Ca4RhZn (C2/c); r²SCAN; elastic stiffness C46 0.5 GPa
Rh₃Ni₂Cu (P3m1); PET-OMat-S (machine-learned potential); B0 202 GPa
Sc2Pt5Zn (Pbam); r²SCAN; Zn quadrupolar coupling constant CQ (absolute value) 7.60 MHz; highest ν_NQR(Zn) 2.28 MHz
Cr2Mn3Al (P4/mmm); M06-SX; density of electronic states g(E) within roughly 0.4 eV on either side of the Fermi level 0.197 states/eV per atom